First-principles data

r²SCAN+rVV10 shifted to the HSE06 gap gives Ag3ReBr7 [Cm] a long-wavelength refractive index of 2.20, an optical dielectric constant of 4.85, an optical constant n at 589 nm of 2.40, a long-wavelength birefringence of 0.039, a birefringence Δn at 589 nm of 0.056 and an optical absorption edge at 1 μm⁻¹ (direct transitions only) of 2.41 eV. r²SCAN shifted to the HSE06 gap predicts that Cl6 Ge1 Mg1 Na2 [No. 146] has a long-wavelength refractive index of 1.83, an optical dielectric constant of 3.35, an optical constant n at 589 nm of 1.88, a long-wavelength birefringence of 0.004, a birefringence Δn at 589 nm of 0.003 and a constringence of 23. r²SCAN shifted to the HSE06 gap predicts that Ba1 O8 Ti1 V2 [No. 12] has a long-wavelength refractive index of 2.04, an optical dielectric constant of 4.16, an optical constant n at 589 nm of 2.11, a long-wavelength birefringence of 0.040, a birefringence Δn at 589 nm of 0.038 and a constringence of 19. r²SCAN shifted to the HSE06 gap predicts that Al1 S5 Sb1 Sr2 [No. 36] has a long-wavelength refractive index of 2.52, an optical dielectric constant of 6.34, an optical constant n at 589 nm of 2.74, a long-wavelength birefringence of 0.168, a birefringence Δn at 589 nm of 0.254 and an optical absorption edge at 1 μm⁻¹ (direct transitions only) of 2.54 eV. r²SCAN+rVV10 shifted to the HSE06 gap gives Br2 Cl4 Zr3 [No. 156] a long-wavelength refractive index of 2.88, an optical dielectric constant of 8.32, an optical constant n at 589 nm of 4.39, a long-wavelength birefringence of 0.984, a birefringence Δn at 589 nm of 2.686 and an optical absorption edge at 1 μm⁻¹ (direct transitions only) of 1.91 eV. r²SCAN shifted to the HSE06 gap predicts that Ga1 K5 Sn2 [No. 11] has a long-wavelength refractive index of 3.28, an optical dielectric constant of 10.8, a long-wavelength birefringence of 1.413, a birefringence Δn at 589 nm of 1.054 and an optical absorption edge at 1 μm⁻¹ (direct transitions only) of 0.79 eV. r²SCAN+U+rVV10 shifted to the HSE06 gap predicts that Cl8 Rb6 V1 [No. 225] has a long-wavelength refractive index of 1.55, an optical dielectric constant of 2.40, an optical constant n at 589 nm of 1.57, a constringence of 47, an optical absorption edge at 1 μm⁻¹ (direct transitions only) of 5.61 eV and a calculated energy difference ΔE (absorption onset minus band gap) of 2.07 eV. r²SCAN shifted to the HSE06 gap gives Bi2 In1 Li1 O6 [No. 146] a long-wavelength refractive index of 2.40, an optical dielectric constant of 5.78, an optical constant n at 589 nm of 3.07, a long-wavelength birefringence of 0.048, a birefringence Δn at 589 nm of 0.000 and an optical absorption edge at 1 μm⁻¹ (direct transitions only) of 2.21 eV. r²SCAN shifted to the HSE06 gap gives B1 Na2 O3 Tl1 [No. 59] a long-wavelength refractive index of 1.92, an optical dielectric constant of 3.69, an optical constant n at 589 nm of 1.99, a long-wavelength birefringence of 0.054, a birefringence Δn at 589 nm of 0.067 and a constringence of 19. r²SCAN+rVV10 shifted to the HSE06 gap predicts that C14H20O2 [No. 14] has a long-wavelength refractive index of 1.66, an optical dielectric constant of 2.75, an optical constant n at 589 nm of 1.70, a long-wavelength birefringence of 0.263, a birefringence Δn at 589 nm of 0.323 and a constringence of 20. r²SCAN+U shifted to the HSE06 gap gives Li2CdMoF8 [C2/m] a long-wavelength refractive index of 1.57, an optical dielectric constant of 2.46, an optical constant n at 589 nm of 1.59, a long-wavelength birefringence of 0.091, a birefringence Δn at 589 nm of 0.102 and an optical absorption edge at 1 μm⁻¹ (direct transitions only) of 4.87 eV. r²SCAN shifted to the HSE06 gap predicts that K2Al2O(OH)6 [Aea2] has a long-wavelength refractive index of 1.50, an optical dielectric constant of 2.25, an optical constant n at 589 nm of 1.51, a long-wavelength birefringence of 0.010, a birefringence Δn at 589 nm of 0.010 and a constringence of 72. r²SCAN shifted to the HSE06 gap gives Cr1 S4 Y2 [No. 29] a long-wavelength refractive index of 2.71, an optical dielectric constant of 7.34, an optical constant n at 589 nm of 3.00, a long-wavelength birefringence of 0.295, a birefringence Δn at 589 nm of 1.169 and an optical absorption edge at 1 μm⁻¹ (direct transitions only) of 1.61 eV. r²SCAN shifted to the HSE06 gap gives Au2 B2 S1 Se3 [No. 5] a long-wavelength refractive index of 3.09, an optical dielectric constant of 9.55, an optical constant n at 589 nm of 3.49, a long-wavelength birefringence of 0.192, a birefringence Δn at 589 nm of 0.245 and an optical absorption edge at 1 μm⁻¹ (direct transitions only) of 2.33 eV. r²SCAN+rVV10 shifted to the HSE06 gap gives Ba3NBr3 [C2/m] a long-wavelength refractive index of 1.93, an optical dielectric constant of 3.73, an optical constant n at 589 nm of 2.01, a long-wavelength birefringence of 0.110, a birefringence Δn at 589 nm of 0.151 and an optical absorption edge at 1 μm⁻¹ (direct transitions only) of 2.96 eV. r²SCAN shifted to the HSE06 gap gives Ag6 F2 S1 Se1 [No. 1] a long-wavelength refractive index of 2.64, an optical dielectric constant of 6.98, an optical constant n at 589 nm of 3.10, a long-wavelength birefringence of 0.156, a birefringence Δn at 589 nm of 0.361 and an optical absorption edge at 1 μm⁻¹ (direct transitions only) of 1.90 eV. r²SCAN+rVV10 shifted to the HSE06 gap predicts that Ag1 Br4 Na2 Rb1 [No. 63] has a long-wavelength refractive index of 1.75, an optical dielectric constant of 3.05, an optical constant n at 589 nm of 1.78, a long-wavelength birefringence of 0.011, a birefringence Δn at 589 nm of 0.013 and a constringence of 30. r²SCAN shifted to the HSE06 gap gives Ce1 Li2 S3 [No. 15] a long-wavelength refractive index of 2.56, an optical dielectric constant of 6.54, an optical constant n at 589 nm of 3.00, a long-wavelength birefringence of 0.129, a birefringence Δn at 589 nm of 0.233 and an optical absorption edge at 1 μm⁻¹ (direct transitions only) of 2.31 eV. r²SCAN shifted to the HSE06 gap predicts that Li1 Mo2 O8 Tl3 [No. 186] has a long-wavelength refractive index of 2.09, an optical dielectric constant of 4.35, an optical constant n at 589 nm of 2.15, a long-wavelength birefringence of 0.006, a birefringence Δn at 589 nm of 0.004 and a constringence of 23. r²SCAN shifted to the HSE06 gap predicts that Sr2GeO4 [Ama2] has a long-wavelength refractive index of 1.76, an optical dielectric constant of 3.08, an optical constant n at 589 nm of 1.78, a long-wavelength birefringence of 0.032, a birefringence Δn at 589 nm of 0.032 and a constringence of 47. r²SCAN shifted to the HSE06 gap gives InTaTeO5(TeO3) [Pca21] a long-wavelength refractive index of 2.13, an optical dielectric constant of 4.55, an optical constant n at 589 nm of 2.19, a long-wavelength birefringence of 0.102, a birefringence Δn at 589 nm of 0.112 and a constringence of 28. r²SCAN shifted to the HSE06 gap predicts that tetragonal SrC2 [I4/mmm] has a long-wavelength refractive index of 1.85, an optical dielectric constant of 3.42, an optical constant n at 589 nm of 1.90, a long-wavelength birefringence of 0.251, a birefringence Δn at 589 nm of 0.290 and a constringence of 25. r²SCAN+rVV10 shifted to the HSE06 gap gives Cm2Cl3 [No. 12] a long-wavelength refractive index of 2.74, an optical dielectric constant of 7.51, an optical constant n at 589 nm of 2.43, a long-wavelength birefringence of 0.372, a birefringence Δn at 589 nm of 0.293 and an optical absorption edge at 1 μm⁻¹ (direct transitions only) of 1.31 eV. r²SCAN shifted to the HSE06 gap gives MgPt(BO3)2 [R-3] a long-wavelength refractive index of 2.04, an optical dielectric constant of 4.18, an optical constant n at 589 nm of 2.10, a long-wavelength birefringence of 0.181, a birefringence Δn at 589 nm of 0.205 and a constringence of 25. r²SCAN+rVV10 shifted to the HSE06 gap predicts that Br1 Cl5 Ti1 Tl2 [No. 107] has a long-wavelength refractive index of 2.17, an optical dielectric constant of 4.69, an optical constant n at 589 nm of 2.30, a long-wavelength birefringence of 0.009, a birefringence Δn at 589 nm of 0.000 and a constringence of 10. r²SCAN+rVV10 shifted to the HSE06 gap predicts that H6 Na2 O6 Pd1 [No. 147] has a long-wavelength refractive index of 1.84, an optical dielectric constant of 3.39, an optical constant n at 589 nm of 1.89, a long-wavelength birefringence of 0.048, a birefringence Δn at 589 nm of 0.053 and a constringence of 21. r²SCAN+rVV10 shifted to the HSE06 gap predicts that 1T-platinum disulphide [No. 164] has a long-wavelength refractive index of 3.74, an optical dielectric constant of 14.0, an optical constant n at 589 nm of 5.45, a long-wavelength birefringence of 0.570, a birefringence Δn at 589 nm of 1.175 and an optical absorption edge at 1 μm⁻¹ (direct transitions only) of 1.63 eV. r²SCAN+rVV10 shifted to the HSE06 gap gives Pt(NH3)4Cl2·4NH3 [No. 14] a long-wavelength refractive index of 1.60, an optical dielectric constant of 2.56, an optical constant n at 589 nm of 1.62, a long-wavelength birefringence of 0.006, a birefringence Δn at 589 nm of 0.005 and a constringence of 49. r²SCAN shifted to the HSE06 gap gives Bi2 Cu1 O7 S1 [No. 15] a long-wavelength refractive index of 1.97, an optical dielectric constant of 3.88, an optical constant n at 589 nm of 2.01, a long-wavelength birefringence of 0.173, a birefringence Δn at 589 nm of 0.210 and a constringence of 29. r²SCAN shifted to the HSE06 gap predicts that K5CmMo4O16 [No. 10] has a long-wavelength refractive index of 1.84, an optical dielectric constant of 3.39, an optical constant n at 589 nm of 1.88, a long-wavelength birefringence of 0.030, a birefringence Δn at 589 nm of 0.031 and a constringence of 35. r²SCAN+rVV10 shifted to the HSE06 gap gives Rb2PaU2S6 [C2/m] a long-wavelength refractive index of 3.00, an optical dielectric constant of 8.98, an optical constant n at 589 nm of 1.96, a long-wavelength birefringence of 1.211, a birefringence Δn at 589 nm of 0.386 and an optical absorption edge at 1 μm⁻¹ (direct transitions only) of 0.88 eV. r²SCAN+U shifted to the HSE06 gap gives MgMnV2O6 [Cm] a long-wavelength refractive index of 2.13, an optical dielectric constant of 4.52, an optical constant n at 589 nm of 2.31, a long-wavelength birefringence of 0.306, a birefringence Δn at 589 nm of 0.429 and an optical absorption edge at 1 μm⁻¹ (direct transitions only) of 2.50 eV.